C13H14O5 in P21 was studied in r2SCAN+rVV10, where its energy above hull equals 224 meV/atom, its cohesive energy equals 4.92 eV/atom and its density equals 1.38 g/cm³.

monoclinic CsLiPbSe2 in #12 was studied in r2SCAN+rVV10, where its energy above hull equals 28 meV/atom, its cohesive energy equals 3.27 eV/atom, its density equals 4.98 g/cm³ and its formation energy with spin-orbit coupling equals -1.057 eV/atom.

K2InNpBr6 in P21/c was studied in r2SCAN+U, where its energy above hull equals 38 meV/atom and its density equals 4.05 g/cm³.

cubic Rb4PbNp3O12 in #229 was studied in r²SCAN, where its energy above hull equals 0.0 meV/atom, its cohesive energy equals 5.31 eV/atom, its density equals 7.26 g/cm³ and its formation energy with spin-orbit coupling equals -2.680 eV/atom.

triclinic C10H4CuN5O2 in #2 was studied in r2SCAN+rVV10, where its energy above hull equals 298 meV/atom, its cohesive energy equals 5.49 eV/atom and its density equals 1.91 g/cm³.

orthorhombic Sr2YAlTe5 in #36 was studied in r2SCAN+rVV10, where its energy above hull equals 9 meV/atom, its cohesive energy equals 4.25 eV/atom, its density equals 5.18 g/cm³ and its formation energy with spin-orbit coupling equals -1.519 eV/atom.

Within r2SCAN+U, orthorhombic FeZr2F11 in #72 is found to have an energy above hull of 102 meV/atom and a density of 3.90 g/cm³.

triclinic (C4H10O2N)Cl·H2O in #1 was studied in r2SCAN+rVV10, where its energy above hull equals 123 meV/atom, its cohesive energy equals 4.07 eV/atom and its density equals 1.44 g/cm³.

Within r²SCAN, hexagonal La3AuGeS7 in #173 is found to have an energy above hull of 0.0 meV/atom, a cohesive energy of 5.07 eV/atom, a density of 5.39 g/cm³ and a formation energy with spin-orbit coupling of -1.756 eV/atom.

Within r²SCAN, cubic Sr2CaIrO6 in #225 is found to have an energy above hull of 49 meV/atom, a cohesive energy of 5.30 eV/atom, a density of 6.02 g/cm³ and a formation energy with spin-orbit coupling of -2.327 eV/atom.

trigonal Cs3SrPu2Br9 in #164 was studied in r2SCAN+U, where its energy above hull equals 11 meV/atom and its density equals 4.44 g/cm³.

Within r²SCAN, monoclinic K2Ti2O3Se2 in #12 is found to have an energy above hull of 60 meV/atom, a cohesive energy of 5.09 eV/atom and a density of 3.46 g/cm³.

trigonal cobalt antimonate in #162 was studied in r2SCAN+U, where its energy above hull equals 82 meV/atom, its density equals 6.32 g/cm³ and its formation energy with spin-orbit coupling equals -1.544 eV/atom.

Within r2SCAN+rVV10, Mg2SiTe4 in Pnma is found to have an energy above hull of 10 meV/atom, a cohesive energy of 3.26 eV/atom, a density of 4.69 g/cm³ and a formation energy with spin-orbit coupling of -0.612 eV/atom.

rhombohedral La3EuZr4O14 in #166 was studied in r²SCAN, where its energy above hull equals 1 meV/atom, its cohesive energy equals 7.20 eV/atom and its density equals 6.16 g/cm³.

tetragonal Ca8Bi5I in #82 was studied in r2SCAN+rVV10, where its energy above hull equals 0.0 meV/atom, its cohesive energy equals 3.45 eV/atom, its density equals 5.56 g/cm³ and its formation energy with spin-orbit coupling equals -1.144 eV/atom.